Simulation summary

cubic sodium strontium arsenide (NaSrAs) (space group F-43m, no. 216), (110) surface plane, film 7.6 angstroms in thickness by DFT-HSE06 -> E_vac − E_CBM 2.7 eV
YCuS2 (space group Pnma), (101) surface, ending in S over Cu, from the bulk band edges by DFT-HSE06 -> E_vac − E_CBM 3.5 eV
K2BaCd2Te4 (space group C2/m), (010) surface, 9.2 Å film by DFT-r2SCAN -> E_vac − E_CBM 2.7 eV
rhombohedral vanadium iron aluminum silicide (VFe4AlSi2) (space group R-3m, no. 166), (0001) surface plane, terminated by half a layer of Fe over Si, from the bulk band edges by DFT-HSE06 -> E_vac − E_CBM 3.0 eV
rhombohedral Ga3Al2P3Sb2(11-20) surface (space group R3m, no. 160), film 8.1 angstroms in thickness by HISS+SOC (remark: doubtful: this k-mesh is coarse for a metal) -> E_vac − E_CBM 3.9 eV
ilmenite-type CdGeO3(0001) surface, terminated by Cd over 3 O, from the bulk band edges by DFT-HSE06 -> E_vac − E_CBM 3.1 eV
tetragonal lithium calcium uranium fluoride (LiCaUF8) (space group I-4, no. 82), (112) surface plane, terminated by F over F and F, from the bulk band edges by DFT-HSE06 -> E_vac − E_CBM 5.5 eV
angelellite (Fe4O3(AsO4)2) (space group P-1), (10-2) surface, ending in O over O, from the bulk band edges by r2SCAN+U -> E_vac − E_CBM 5.0 eV
2H delafossite AgCoO2(11-20) surface, terminated by AgCoO2 over AgCoO2, from the bulk band edges by r2SCAN+U -> E_vac − E_CBM 3.8 eV
cubic gold sulfide (Au2S) (space group Pn-3m, no. 224), (100) surface plane, terminated by half a layer of Au over S, from the bulk band edges by DFT-r2SCAN -> E_vac − E_CBM 4.2 eV
trigonal magnesium silver chloride (MgAgCl3) (space group P-31m, no. 162), (10-10) surface plane, film 22.7 angstroms in thickness by DFT (LDA) -> E_vac − E_CBM 4.4 eV
monoclinic La3AsO3(001) surface (space group C2/m, no. 12), terminated by O over La, from the bulk band edges by DFT-r2SCAN -> E_vac − E_CBM 1.2 eV
Cu6Zn3As4S12 (space group R3), (01-12) surface, ending in CuS over CuS and Zn, from the bulk band edges by DFT-HSE06 -> E_vac − E_CBM 3.9 eV
orthorhombic sodium aluminum phosphide (Na3AlP2) (space group Ibam, no. 72), (010) surface plane, terminated by Na over P, from the bulk band edges by DFT-HSE06 -> E_vac − E_CBM 0.9 eV
SrZn2F6 (space group C2/m), (010) surface, 4.0 Å film by DFT-PBEsol -> E_vac − E_CBM 3.2 eV
PtSn2Nb2S10 (space group Cm), sheet, 2 layers by HSE06+D3(BJ) (remark: doubtful) -> E_vac − E_CBM 5.7 eV
orthorhombic potassium platinum antimonide (K2PtSb2) (space group Cmcm, no. 63), (100) surface plane, film 6.9 angstroms in thickness by mBEEF -> E_vac − E_CBM 1.9 eV
cubic LaGaO3(221) surface, terminated by half a layer of GaO2 over LaO, from the bulk band edges by DFT-r2SCAN -> E_vac − E_CBM 1.9 eV
orthorhombic cesium lutetium cadmium telluride (CsLuCdTe3) (space group Cmcm, no. 63), (010) surface plane, terminated by half a layer of Cs over 2 Te, from the bulk band edges by DFT-HSE06 -> E_vac − E_CBM 0.7 eV
orthorhombic manganese iron oxide (MnFe3O5) (space group Cmcm, no. 63), (001) surface plane, terminated by O over Fe, from the bulk band edges by r2SCAN+U -> E_vac − E_CBM 4.1 eV
monoclinic Sb2Te3(001) surface (space group C2/m, no. 12), terminated by 2 Te over Sb, from the bulk band edges by r2SCAN+rVV10 -> E_vac − E_CBM 4.6 eV
orthorhombic magnesium cadmium zinc telluride (MgCdZnTe3) (space group Imm2, no. 44), (010) surface plane, film 8.9 angstroms in thickness by DFT-r2SCAN -> E_vac − E_CBM 3.4 eV
monoclinic SrLaO2(O2) (space group Cm, no. 8), (11-1) surface plane, terminated by O over O and SrLa, from the bulk band edges by DFT-HSE06 -> E_vac − E_CBM 5.0 eV
monoclinic Ag3In2(PO4)3(100) surface (space group C2/c, no. 15), terminated by O over O and Ag3P, from the bulk band edges by DFT-HSE06 -> E_vac − E_CBM 4.0 eV